DFT results

r²SCAN predicts that Nb5O9 (P-1, no. 2) has a states at the Fermi level per eV per atom of its element (Nb 4d) of 0.42 and a states at the Fermi level per eV per atom of its element (O 2p) of 0.038. HSE06 with spin–orbit coupling predicts that Hg5Te4Se (R3m, no. 160) has a undoped conductivity over relaxation time (300 K) of 0.59 ×10¹⁸ per Ω m s, a undoped conductivity over relaxation time (600 K) of 1.6 ×10¹⁸ per Ω m s and a undoped conductivity over relaxation time (900 K) of 2.9 ×10¹⁸ per Ω m s. rev-vdW-DF2 gives trigonal selenium (P3121, no. 152) a lowest optical phonon at the zone centre (negative if imaginary) of 114.3 cm⁻¹. r²SCAN predicts that LuYO3 (P63cm, no. 185) has a volume of 14.4 Å³/atom.